compound; space group; functional; remark; result
Zr3TiSn4O12; R-3; r2SCAN; -; total magnetic moment per formula unit 0.00 μB
K8Ag8Mg8HfSn7O32; P1; r²SCAN+rVV10; -; net magnetic moment per formula unit 0.00 μB
MgPd8Sb2; Immm; r2SCAN; -; total magnetic moment 0.00 μB per formula unit
Nb2MoTe4; P21/m; r²SCAN+rVV10; -; net moment 0.00 μB per formula unit
Ba2CoWO6; Fm-3m; r²SCAN0; -; net moment 3.0 μB per formula unit
V3CoNi2Si3; Pnma; r2SCAN; -; total magnetic moment per formula unit 0.00 μB
Ca2Hf9P12; C2/m; r2SCAN; -; magnetic moment 0.00 μB/formula unit
LiBr·H2O; Amm2; r2SCAN; -; total magnetic moment 0.00 μB/formula unit
Ti5NbPd4; P4/mmm; r2SCAN; -; magnetic moment 0.00 μB/formula unit
RbInMo2O8; P-3m1; HSE06; -; net moment 0.00 μB per formula unit
orthorhombic Ca2Ge; -; r2SCAN; -; total magnetic moment per formula unit 0.00 μB
BeAlTiO3(BO3); R3; r²SCAN+U; -; total magnetic moment per formula unit 0.00 μB
Sr2RuSnO6; P4/mbm; PBE; another spin order may be lower; total magnetic moment 1.97 μB per formula unit
Mg4CdTe5; I-4; HSEsol; -; total spin moment 0.00 μB/formula unit
eskolaite (Cr2O3); -; r²SCAN+U; -; magnetic moment 0.00 μB per formula unit
CdCuMg2O4; Pmm2; rev-vdW-DF2; another spin order may be lower; total spin moment 0.61 μB/formula unit